r2SCAN meta-GGA run on TaV2Ga2 (P4/mbm, #127) finished: real relative permittivity (n² − k²) at 633 nm = 4.5, dielectric loss factor ε″ at 633 nm wavelength = 23
r2SCAN meta-GGA run on Ba2Mg6Al (C2/m) finished: real relative permittivity (n² − k²) at 633 nm = -10, dielectric loss factor ε″ at 633 nm wavelength = 17